Simulation summary

1. monoclinic PdPt4 in C2/m: LDA (VWN) mean density of states in a window of roughly ±0.2 eV centred on EF 1.888 states/eV per atom